{"formula": "Rb2Li2ZrSe4", "sg": "C2/m", "xc": "r2SCAN+rVV10 shifted to the HSE06 gap", "index of refraction for c-polarized light (589 nm)": 2.61, "refractive index n along [010] at λ = 589 nm": 2.69, "refractive index at 589 nm normal to the bc plane": 2.74}
{"formula": "SrCaFe(PO4)2", "sg": "P-1", "xc": "r2SCAN+U shifted to the HSE06 gap", "refractive index at 589 nm in a direction 9° from the b axis": 1.70, "n(589 nm) at 38° from c": 1.71, "n(589 nm) at 51° from the a axis": 1.72}
{"formula": "RbPrSe4", "sg": "P4/nbm", "xc": "r2SCAN+rVV10 shifted to the HSE06 gap", "RI at 589 nm (polarization ⊥ c)": 3.03, "index of refraction for c-polarized light (589 nm)": 2.37}
{"formula": "CmTaO4", "sg": "P2/c", "xc": "r2SCAN shifted to the HSE06 gap", "n(589 nm) at 13° from c": 2.06, "refractive index n along [010] at λ = 589 nm": 2.09, "n(589 nm) at 20° from the a axis": 2.19}
{"formula": "AgNb13O33", "sg": "C2", "xc": "r2SCAN shifted to the HSE06 gap", "n(589 nm) at 7° from the a axis": 2.18, "refractive index n along [010] at λ = 589 nm": 2.22, "refractive index at 589 nm approximately along c*": 2.27}
{"formula": "C17H12ClN3O5", "sg": "P-1", "xc": "r2SCAN+rVV10 shifted to the HSE06 gap", "refractive index at 589 nm in a direction 16° from the b axis": 1.57, "n(589 nm) at 29° from c": 2.00, "n(589 nm) at 56° from the a axis": 2.35}
{"formula": "BiMg2O2(PO4)", "sg": "Pnma", "xc": "r2SCAN shifted to the HSE06 gap", "a-axis refractive index at 589 nm": 1.83, "refractive index n along [010] at λ = 589 nm": 1.90, "index of refraction for c-polarized light (589 nm)": 1.87}
{"formula": "Cu2O3", "sg": "R-3c", "xc": "r2SCAN shifted to the HSE06 gap", "RI at 589 nm (polarization ⊥ c)": 5.57, "index of refraction for c-polarized light (589 nm)": 5.10}
{"formula": "Al4CO4", "sg": "Cmc2_1", "xc": "r2SCAN shifted to the HSE06 gap", "a-axis refractive index at 589 nm": 1.78, "refractive index n along [010] at λ = 589 nm": 1.76, "index of refraction for c-polarized light (589 nm)": 1.78, "observed": "Al4CO4 (orthorhombic): refractive index = 2.01 (at 589 nm, greatest principal value)"}
{"formula": "Y2NiAlO6", "sg": "P2_1/c", "xc": "r2SCAN+U shifted to the HSE06 gap", "refractive index n along [010] at λ = 589 nm": 2.24, "n(589 nm) at 21° from the a axis": 2.33, "n(589 nm) at 56° from c": 2.47}
{"formula": "Sr5Cr3O12Cl", "sg": "P6_3", "xc": "r2SCAN+U shifted to the HSE06 gap", "RI at 589 nm (polarization ⊥ c)": 1.99, "index of refraction for c-polarized light (589 nm)": 1.98}
{"formula": "SrCo2(AsO4)2", "sg": "R-3", "xc": "r2SCAN+U shifted to the HSE06 gap", "RI at 589 nm (polarization ⊥ c)": 1.90, "index of refraction for c-polarized light (589 nm)": 1.88}
{"formula": "Gd3FeO6", "sg": "Cmc21", "xc": "r2SCAN+U shifted to the HSE06 gap", "a-axis refractive index at 589 nm": 2.05, "refractive index n along [010] at λ = 589 nm": 2.05, "index of refraction for c-polarized light (589 nm)": 2.09}
{"formula": "Li4FeHfO6", "sg": "C2", "xc": "r2SCAN+U shifted to the HSE06 gap", "n(589 nm) at 39° from c": 1.06, "refractive index n along [010] at λ = 589 nm": 1.72, "n(589 nm) at 21° from the a axis": 2.44}
{"formula": "C16H13NO5", "sg": "P-1", "xc": "r2SCAN+rVV10 shifted to the HSE06 gap", "n(589 nm) at 43° from the a axis": 1.71, "n(589 nm) at 21° from c": 2.02, "n(589 nm) at 54° from the a axis": 2.91}
{"formula": "Tl2BaCeSe4", "sg": "P2/m", "xc": "r2SCAN+rVV10 shifted to the HSE06 gap", "index of refraction for c-polarized light (589 nm)": 2.61, "refractive index at 589 nm normal to the bc plane": 3.04, "refractive index n along [010] at λ = 589 nm": 3.09}
{"formula": "C10H7NS", "sg": "P-1", "xc": "r2SCAN+rVV10 shifted to the HSE06 gap", "refractive index at 589 nm in a direction 19° from the b axis": 1.56, "n(589 nm) at 24° from c": 2.10, "n(589 nm) at 18° from the a axis": 2.14}
{"formula": "Li2CePN", "sg": "I4/mcm", "xc": "r2SCAN shifted to the HSE06 gap", "RI at 589 nm (polarization ⊥ c)": 3.42, "index of refraction for c-polarized light (589 nm)": 4.12}
{"formula": "ZnAlON", "sg": "Pca2_1", "xc": "r2SCAN shifted to the HSE06 gap", "a-axis refractive index at 589 nm": 1.99, "refractive index n along [010] at λ = 589 nm": 2.00, "index of refraction for c-polarized light (589 nm)": 2.01}
{"formula": "C7H8O2S", "sg": "P2_1/c", "xc": "r2SCAN+rVV10 shifted to the HSE06 gap", "n(589 nm) at 20° from c": 1.69, "refractive index n along [010] at λ = 589 nm": 1.76, "n(589 nm) at 41° from the a axis": 1.87}
{"formula": "RhSeF", "sg": "P3m1", "xc": "r2SCAN+rVV10 shifted to the HSE06 gap", "RI at 589 nm (polarization ⊥ c)": 3.58, "index of refraction for c-polarized light (589 nm)": 2.58}
{"formula": "FrNa2Bi", "sg": "Pmmn", "xc": "r2SCAN+rVV10 shifted to the HSE06 gap", "a-axis refractive index at 589 nm": 4.03, "refractive index n along [010] at λ = 589 nm": 3.60, "index of refraction for c-polarized light (589 nm)": 3.44}
{"formula": "SiH2S", "sg": "Pmmn", "xc": "r2SCAN+rVV10 shifted to the HSE06 gap", "a-axis refractive index at 589 nm": 2.09, "refractive index n along [010] at λ = 589 nm": 1.76, "index of refraction for c-polarized light (589 nm)": 1.93}
{"formula": "Fe(HF2)F2", "sg": "C2/c", "xc": "r2SCAN+U+rVV10 shifted to the HSE06 gap", "refractive index n along [010] at λ = 589 nm": 1.53, "n(589 nm) at 57° from c": 1.54, "n(589 nm) at 25° from the a axis": 1.61}